compound	space group	theory	remark	magnetic moment [μB/formula unit]
LaV2Si2C	P4/mmm	r2SCAN	-	1.66
LiCaScN2	Cmc21	r2SCAN+rVV10	-	0.00
TlHClF	Ima2	optB86b-vdW	-	0.00
KTmO2	R-3m	r2SCAN	other calculations of this phase find no net moment	2.0
SrW2O6	Pnma	r2SCANh	-	1.00
MnNiCo2Pd12	I4/mmm	LDA (VWN)	another spin order may be lower	11.60
TlSbTeSe	P21/c	r2SCAN	-	0.00
Li2EuGeS4	I-42m	LDA	in its own antiferromagnetic order	0.00
RhCu	P-6m2	LDA	-	0.00
Ti8Ga5N4	P-6m2	r2SCAN	-	0.00
Sc3Al	P63/mmc	r2SCAN	-	1.6
Sc2MnGeTe5	P3m1	PBEsol	another spin order may be lower	4.99
FeAs2	Pnnm	r2SCAN	-	0.00
UPdZn	P-62m	BEEF-vdW	not the ground state	2.57
KBi2CuS4	C2/m	r2SCAN+rVV10	-	0.00
Ti2CoPt2CuAl2	P-4m2	PBEsol	not the ground state	1.89